When CoNiAg (P3m1) is calculated with DFT-r2SCAN, the calculated band-gap energy is 0.0 eV.
When Cd$_5$Se$_4$Te (R3m) is calculated with DFT-r2SCAN, the wavenumber of the lowest-lying optical phonon at the Brillouin zone centre (negative if imaginary) is 22.07 1/cm.
When NiBi3Te (P21/m) is calculated with r2SCAN+rVV10, the ΔE$_f$ is 0.0 eV/atom.
We ran DFT-PBEsol on CsCl-type TiIr (P = 4 GPa) and found that its reflectance at 589 nm is 43.46 %, its optical constant k at λ = 589 nm is 2.157 and its index of refraction n for 193 nm light is 1.108.
We ran MACE-MPA-0 (machine-learned potential) on Li5NBr2 (Immm) and found that its volume is 17 Å^3/atom.
When orthorhombic YFeO$_3$(100) on a cubic Si(110) substrate is calculated with r2SCAN+rVV10 with HSE06 band edges, the valence band discontinuity ΔE$_v$ (positive if higher in YFeO$_3$) is -2.25 eV and the conduction band discontinuity ΔE$_c$ (positive if higher in YFeO$_3$) is 0.264 eV.
We ran diffusion Monte Carlo on cohesion (with LDA's fixed nodes, against r2SCAN) on Al$_7$BN$_8$ (Cm) and found that its change in cohesive energy on going from DFT to diffusion QMC is 0.01 eV/atom.
We ran DFT-HSE06 on MgHfO$_3$ (R3c) and found that its calculated minimum direct energy gap is 6.94 eV, its calculated band-gap energy (incl. SOC) is 6.90 eV and its calculated spin-orbit-corrected direct band-gap energy is 6.90 eV.
When FeV(PO4)2F2 (P-1) (at 300 K) is calculated with r2SCAN+U, the median group speed of heat-carrying modes in the direction of best heat conduction is 2.9 km/s and the median phonon scattering time for heat-carrying modes in the direction of best heat conduction is 7.1 ps.
We ran DFT-r2SCAN on Sr$_2$MgIn$_2$ (C2/m) and found that its elastic tensor component C$_{11}$ is 40.2 GPa, its elastic tensor component C$_{12}$ is 29.6 GPa, its elastic tensor component C$_{13}$ is 20.0 GPa, its elastic tensor component C$_{22}$ is 46.7 GPa, its elastic tensor component C$_{23}$ is 21.6 GPa and its elastic tensor component C$_{33}$ is 56.3 GPa.
When Sr$_3$CoO$_6$ (C2/m) is calculated with DFT-r2SCAN, the net magnetic moment μ is 0.3 μB per atom.
We ran DFT-r2SCAN on La$_5$ScIn$_6$ (Immm) and found that its unscreened intraband plasma energy is 2.64 eV, its minimum principal-axis bare plasma energy ħω_p,min is 2.23 eV, its energy of the lowest-lying plasmon is 11.72 eV, its localised surface plasmon Q factor (−ε$_1$/ε$_2$) for 633 nm light is 0.11, its percentage of solar radiation absorbed by an opaque slab is 40 % and its visible light transmission (VLT) through a 10 nm film is 21 %.
When Ti$_2$MnFeRuCu (P4/nmm) is calculated with DFT-r2SCAN, the ΔE$_f$ is -0.3 eV/atom.
We ran r2SCAN+rVV10 with HSE06 band edges on the point defect H$_\text{i}$ in Cs$_2$Ni$_3$S$_4$ (P6$_3$/mmc) and found that its acceptor level (0/-1) above E$_v$ is 2.02 eV and its acceptor level (0/-1) below E$_c$ is 0.36 eV.
We ran DFT-HSE06 on Pd$_3$Au$_2$Ga$_2$ (C2/m) (-1% [001] uniaxial strain) (remark: doubtful: the cells may differ in a second way, such as a distortion that only some of them made, so their differences needn't come from the stated change) and found that its volume is 16 Å^3/atom.
We ran DFT-r2SCAN on Mg$_2$Ag$_7$Sn$_2$ (C2/m) and found that its calculated band-gap energy is 0.0 eV.